When BaEr2CoO5 (Immm) is calculated with PBEsol+DMFT, the highest long-lived on-site d-electron moment in the paramagnetic (PM) phase is 2.786 μB and the largest equal-time local magnetic moment of any d shell is 2.834 μB.
When Au2AgNiIn2 (C2) is calculated with PBEsol+DMFT, the highest long-lived on-site d-electron moment in the paramagnetic (PM) phase is 0.148 μB, the largest equal-time local magnetic moment of any d shell is 0.990 μB and the quasiparticle mass enhancement 1/Z is 1.359.
When Y5NiSe4 (I4/m) (+2.4% biaxial strain in the (001) plane, other dimensions held) is calculated with PBEsol+DMFT, the highest long-lived on-site d-electron moment in the paramagnetic (PM) phase is 0.039 μB, the largest equal-time local magnetic moment of any d shell is 1.037 μB and the quasiparticle mass enhancement 1/Z is 1.021.
We ran PBEsol+DMFT on a neutral vacancy on the aluminum sublattice in MnFeAl2 (Fm-3m) (32-atom cell) and found that its highest long-lived on-site d-electron moment in the paramagnetic (PM) phase is 2.966 μB and its largest equal-time local magnetic moment of any d shell is 3.250 μB.
We ran PBEsol+DMFT on W2Co3Al (Cmmm) (on the lattice of Ti2Co3Al) and found that its highest long-lived on-site d-electron moment in the paramagnetic (PM) phase is 0.749 μB, its largest equal-time local magnetic moment of any d shell is 1.551 μB and its quasiparticle mass enhancement 1/Z is 1.891.
We ran PBEsol+DMFT on ordered Ta0.5Nb0.5N (P31m) and found that its highest long-lived on-site d-electron moment in the paramagnetic (PM) phase is 0.021 μB, its largest equal-time local magnetic moment of any d shell is 1.630 μB and its quasiparticle mass enhancement 1/Z is 1.036.
When ordered Ba0.5Sr0.5NbO3 (Fm-3m) (at 5 GPa) is calculated with PBEsol+DMFT, the highest long-lived on-site d-electron moment in the paramagnetic (PM) phase is 0.171 μB, the largest equal-time local magnetic moment of any d shell is 1.486 μB and the quasiparticle mass enhancement 1/Z is 1.213.
When SrRhCuGe2 (I-4m2) is calculated with PBEsol+DMFT, the highest long-lived on-site d-electron moment in the paramagnetic (PM) phase is 0.081 μB, the largest equal-time local magnetic moment of any d shell is 1.146 μB and the quasiparticle mass enhancement 1/Z is 1.060.
When a neutral vacancy on the nickel sublattice in NiSn2 (Fm-3m) (24-atom cell) is calculated with PBEsol+DMFT, the highest long-lived on-site d-electron moment in the paramagnetic (PM) phase is 0.038 μB and the largest equal-time local magnetic moment of any d shell is 0.953 μB.
We ran PBEsol+DMFT on TaMn2Ga (P4/mmm) (+1.2% biaxial strain in the (001) plane) and found that its highest long-lived on-site d-electron moment in the paramagnetic (PM) phase is 0.973 μB, its largest equal-time local magnetic moment of any d shell is 2.104 μB and its quasiparticle mass enhancement 1/Z is 2.236.
We ran PBEsol+DMFT on NbV2Si (Ama2) and found that its highest long-lived on-site d-electron moment in the paramagnetic (PM) phase is 0.362 μB, its largest equal-time local magnetic moment of any d shell is 1.903 μB and its quasiparticle mass enhancement 1/Z is 1.288.
We ran PBEsol+DMFT on the Rh2CoAl(11-20) surface (P3m1) (6.7 Å film) and found that its highest long-lived on-site d-electron moment in the paramagnetic (PM) phase is 1.339 μB, its largest equal-time local magnetic moment of any d shell is 1.770 μB and its quasiparticle mass enhancement 1/Z is 2.272.
When Ba2MnP2O8 (C2/m) (+0.8% biaxial strain in the (001) plane) is calculated with PBEsol+DMFT, the highest long-lived on-site d-electron moment in the paramagnetic (PM) phase is 4.856 μB and the largest equal-time local magnetic moment of any d shell is 4.870 μB.
When B2 CoFe (Pm-3m) (+1.2% biaxial strain in the (110) plane) is calculated with PBEsol+DMFT, the highest long-lived on-site d-electron moment in the paramagnetic (PM) phase is 2.429 μB and the largest equal-time local magnetic moment of any d shell is 2.690 μB.
When NbCo4Pt (F-43m) is calculated with PBEsol+DMFT, the highest long-lived on-site d-electron moment in the paramagnetic (PM) phase is 0.583 μB, the largest equal-time local magnetic moment of any d shell is 1.740 μB and the quasiparticle mass enhancement 1/Z is 1.803.
When a phosphorus atom occupying a tin lattice site in half-Heusler TaCoSn (F-43m) (1 in 8) is calculated with PBEsol+DMFT, the highest long-lived on-site d-electron moment in the paramagnetic (PM) phase is 0.058 μB and the largest equal-time local magnetic moment of any d shell is 1.379 μB.
We ran PBEsol+DMFT on CrCo7 (P4/mmm) (-1.5% biaxial strain in the (001) plane) and found that its highest long-lived on-site d-electron moment in the paramagnetic (PM) phase is 0.851 μB, its largest equal-time local magnetic moment of any d shell is 2.093 μB and its quasiparticle mass enhancement 1/Z is 1.840.
When Ti4ZrC4 (I4/m) is calculated with PBEsol+DMFT, the highest long-lived on-site d-electron moment in the paramagnetic (PM) phase is 0.042 μB, the largest equal-time local magnetic moment of any d shell is 1.508 μB and the quasiparticle mass enhancement 1/Z is 1.068.
We ran PBEsol+DMFT on VCu5 (Cmmm) (on the lattice of VIr5) and found that its highest long-lived on-site d-electron moment in the paramagnetic (PM) phase is 3.015 μB and its largest equal-time local magnetic moment of any d shell is 3.273 μB.
We ran PBEsol+DMFT on Ru2Ir9Co (P4/mmm) (-2.4% biaxial strain in the (001) plane) and found that its highest long-lived on-site d-electron moment in the paramagnetic (PM) phase is 0.289 μB, its largest equal-time local magnetic moment of any d shell is 1.550 μB and its quasiparticle mass enhancement 1/Z is 1.113.
We ran PBEsol+DMFT on BaCrS3 (P63/mmc) and found that its highest long-lived on-site d-electron moment in the paramagnetic (PM) phase is 1.995 μB, its largest equal-time local magnetic moment of any d shell is 2.561 μB and its quasiparticle mass enhancement 1/Z is 2.595.
When a gallium atom occupying a germanium lattice site in Co6SiGe2 (P-62m) (1 in 6) is calculated with PBEsol+DMFT, the highest long-lived on-site d-electron moment in the paramagnetic (PM) phase is 0.552 μB and the largest equal-time local magnetic moment of any d shell is 1.487 μB.
When Sc2FeCuCo4C2 (I4/mmm) is calculated with PBEsol+DMFT, the highest long-lived on-site d-electron moment in the paramagnetic (PM) phase is 0.420 μB, the largest equal-time local magnetic moment of any d shell is 1.780 μB and the quasiparticle mass enhancement 1/Z is 1.462.
We ran PBEsol+DMFT on TaTi2S2Se4 (Cm) and found that its highest long-lived on-site d-electron moment in the paramagnetic (PM) phase is 0.119 μB, its largest equal-time local magnetic moment of any d shell is 1.497 μB and its quasiparticle mass enhancement 1/Z is 1.112.
When MnS2 (Fmm2) is calculated with PBEsol+DMFT, the highest long-lived on-site d-electron moment in the paramagnetic (PM) phase is 2.801 μB and the largest equal-time local magnetic moment of any d shell is 3.127 μB.
When the MnB4(0 1 0) surface (Pnnm) (10.7 Å film) is calculated with PBEsol+DMFT, the highest long-lived on-site d-electron moment in the paramagnetic (PM) phase is 0.451 μB, the largest equal-time local magnetic moment of any d shell is 1.943 μB and the quasiparticle mass enhancement 1/Z is 1.580.
When MnFe3Ga4 (P4/mmm) (on the lattice of MnFe3Al4) is calculated with PBEsol+DMFT, the highest long-lived on-site d-electron moment in the paramagnetic (PM) phase is 2.246 μB and the largest equal-time local magnetic moment of any d shell is 2.760 μB.
We ran PBEsol+DMFT on Fe8Ir (I4/mmm) and found that its highest long-lived on-site d-electron moment in the paramagnetic (PM) phase is 2.139 μB and its largest equal-time local magnetic moment of any d shell is 2.532 μB.
When NiZnAs (P4/nmm) is calculated with PBEsol+DMFT, the highest long-lived on-site d-electron moment in the paramagnetic (PM) phase is 0.055 μB and the largest equal-time local magnetic moment of any d shell is 0.949 μB.
When LaCuSb2O7Cl (P4/mmm) is calculated with PBEsol+DMFT, the highest long-lived on-site d-electron moment in the paramagnetic (PM) phase is 0.901 μB, the largest equal-time local magnetic moment of any d shell is 0.968 μB and the quasiparticle mass enhancement 1/Z is 2.179.
We ran PBEsol+DMFT on MnAu2Ga (Fm-3m) (+1.2% uniaxial strain along [110]) and found that its highest long-lived on-site d-electron moment in the paramagnetic (PM) phase is 3.797 μB and its largest equal-time local magnetic moment of any d shell is 3.891 μB.
When Co3Pt4Cu (P4/mmm) is calculated with PBEsol+DMFT, the highest long-lived on-site d-electron moment in the paramagnetic (PM) phase is 1.499 μB, the largest equal-time local magnetic moment of any d shell is 1.891 μB and the quasiparticle mass enhancement 1/Z is 3.145.